At the PET-OMAD-S (machine-learned potential) level, L12 HfIr₃ (+2.4% biaxial strain in the (001) plane, other dimensions held) shows a lowest Γ-point phonon frequency excluding acoustic modes (imaginary reported as negative) of 114.1 cm-1.

According to PET-OMat-S+D3(BJ) (machine-learned potential), O1 Zn1 (F4̄3m) (+1.2% biaxial strain in the (001) plane) has a lowest Γ-point phonon frequency excluding acoustic modes (imaginary reported as negative) of 363.8 cm-1, a mean phonon thermal conductivity κ_ph at a temperature of 300 K of 53.81 W/m·K, a lattice contribution to the thermal conductivity normal to the c axis at 300 K of 53.19 W/m·K, a κ_L,c(300 K) of 55.05 W/m·K and a Tr(κ_L)/3 at 300 K with zero isotopic mass variance of 59.71 W/m·K. Experiment gives unstrained O1 Zn1 (P63mc) a thermal conductivity of 54 W/(m K) (single crystal, along c, 300 K). Experiment gives unstrained O1 Zn1 (wurtzite, P63mc) a thermal conductivity of 0.54 W/(cm K) (approximate value) and a thermal conductivity of 60 W/(m K) (in the basal plane).